crystal; symmetry; system; method; remark; activation barrier Ea for NH3(ads) dissociation calculated with the r2SCAN functional [eV]; transition-state energy ETS for dissociative adsorption of NH3 (r²SCAN) [eV]
Be3Co4Ge; #123; (112) facet; r²SCAN; on (112), next to Co; 0.89; -0.113